Calculated properties

formula  symmetry  method  remark  result
LiInGeF6  P312  r2SCAN+SOC  -  conventional cell volume 136.3 Å³; number of formula units Z 1; volume per atom 15.14 Å³
ScInCS  P3m1  LDA  -  cell volume 78.08 Å³; number of formula units Z 1
KLuO2  P63/mmc  SevenNet-l3i5 (machine-learned potential)  -  cell volume (Z = 2) 123.7 Å³
Mg2Pt6C  Fm-3m  SCAN  -  unit-cell volume (36 atoms) 507.3 Å³; volume per atom 14.09 Å³
MnPtNi2N  P4/mmm  MACE-MPA-0 (machine-learned potential)  -  volume of the conventional unit cell (Z = 1) 56.53 Å³; volume per atom 11.31 Å³
CrRh3  Pm-3m  mBEEF  doubtful  unit-cell volume (Z = 1) 53.27 Å³; volume per atom 13.32 Å³
LaCoB4  Pbam  r2SCAN  -  unit cell volume (Z = 4) 257.3 Å³
Be3PbS3Se  P3m1  PBEsol  -  unit cell volume 148.0 Å³; number of atoms in the cell 8
Mg7Sn  I4/mmm  r2SCAN  -  conventional cell volume (Z = 2) 360.1 Å³; volume per atom 22.50 Å³
BaSrRu2O6  Imm2  SCAN  doubtful  unit cell volume 248.1 Å³; number of formula units Z 2
CsAs3O8  C2/c  HSE06  -  volume of the conventional unit cell 709.4 Å³; number of formula units Z 4; volume per atom 14.78 Å³
Pd20Zn3Cd  I4/mmm  MACE-MPA-0 (machine-learned potential)  -  volume of the unit cell 739.0 Å³; number of formula units Z 2